DFT results

* Ca4N2S (space group No. 63), CB electrons: HSE06+SOC thermopower S with 1e+18 carriers/cm³ at 300 K -376 μV/K, thermopower S with 1e+19 carriers/cm³ at 300 K -189 μV/K, thermopower S with 1e+20 carriers/cm³ at 300 K -60 μV/K, thermopower S with 1e+21 carriers/cm³ at 300 K -31 μV/K
* Ga2GeO4 (space group Ama2), electrons: r2SCAN+SOC thermopower S with 1e+18 carriers/cm³ at 300 K -607 μV/K, thermopower S with 1e+19 carriers/cm³ at 300 K -412 μV/K, thermopower S with 1e+20 carriers/cm³ at 300 K -235 μV/K, thermopower S with 1e+21 carriers/cm³ at 300 K -114 μV/K
* BaGa2(P2O7)2 (space group No. 2), mobile holes (h⁺): r2SCAN+SOC (remark: The holes are so heavy that they may hop rather than move in bands, which the calculation assumes) thermopower S with 1e+18 carriers/cm³ at 300 K 712 μV/K, thermopower S with 1e+19 carriers/cm³ at 300 K 514 μV/K, thermopower S with 1e+20 carriers/cm³ at 300 K 317 μV/K, thermopower S with 1e+21 carriers/cm³ at 300 K 126 μV/K
* Er2MgGe2 (space group No. 127), CB electrons: r2SCAN+SOC (remark: The undoped crystal's own electrons and holes change the coefficient by 10 μV/K or more up to 10²¹ per cm³ at 300 K, up to 10²¹ at 600 K and up to 10²¹ at 900 K, and the second set's often at heavier doping and lower temperature too. Those values, of which some even have their sign reversed, hang on the overlap, and on giving electrons and holes the same relaxation time. r2SCAN can close a real gap. In the DFT code and without spin-orbit coupling, HSE06 gives these bands no gap) thermopower S with 1e+18 carriers/cm³ at 300 K 2 μV/K, thermopower S with 1e+19 carriers/cm³ at 300 K 2 μV/K, thermopower S with 1e+20 carriers/cm³ at 300 K 2 μV/K, thermopower S with 1e+21 carriers/cm³ at 300 K 3 μV/K
* Mg4TiN4 (space group No. 2), mobile holes (h⁺): r2SCAN+SOC thermopower S with 1e+18 carriers/cm³ at 300 K 700 μV/K, thermopower S with 1e+19 carriers/cm³ at 300 K 502 μV/K, thermopower S with 1e+20 carriers/cm³ at 300 K 307 μV/K, thermopower S with 1e+21 carriers/cm³ at 300 K 130 μV/K
* Ni2W(CN)8 (space group I4/mcm), holes: r2SCAN+SOC (remark: The undoped crystal's own electrons and holes change the coefficient by 10 μV/K or more up to 10¹⁸ per cm³ at 900 K, and the second set's often at heavier doping and lower temperature too. Those values hang on the gap, and on giving electrons and holes the same relaxation time. r2SCAN usually makes a gap too narrow) thermopower S with 1e+18 carriers/cm³ at 300 K 552 μV/K, thermopower S with 1e+19 carriers/cm³ at 300 K 355 μV/K, thermopower S with 1e+20 carriers/cm³ at 300 K 169 μV/K
* TiCoBi (space group No. 216), CB electrons: r2SCAN+SOC (remark: The undoped crystal's own electrons and holes change the coefficient by 10 μV/K or more up to 10¹⁹ per cm³ at 900 K, and the second set's often at heavier doping and lower temperature too. Those values hang on the gap, and on giving electrons and holes the same relaxation time. HSE06 gives these bands a gap of 1.10 eV) thermopower S with 1e+18 carriers/cm³ at 300 K -694 μV/K, thermopower S with 1e+19 carriers/cm³ at 300 K -496 μV/K, thermopower S with 1e+20 carriers/cm³ at 300 K -299 μV/K, thermopower S with 1e+21 carriers/cm³ at 300 K -119 μV/K
* PbFCl-type NdOCl, CB electrons: HSE06 hybrid DFT thermopower S with 1e+18 carriers/cm³ at 300 K -406 μV/K, thermopower S with 1e+19 carriers/cm³ at 300 K -215 μV/K, thermopower S with 1e+20 carriers/cm³ at 300 K -69 μV/K